Calculated properties

| formula | symmetry | system | theory | result |
|---|---|---|---|---|
| orthorhombic ruthenium zinc silicide Ru2ZnSi | Cmcm | - | r2SCAN | formation energy per atom -0.38 eV/atom |
| tetragonal BiAsO4 | I41/a | at 600 K | r2SCAN | ω at 50% κph accumulation (100 nm grains) 100 cm⁻¹; ω at 90% κph accumulation (100 nm grains) 412 cm⁻¹ |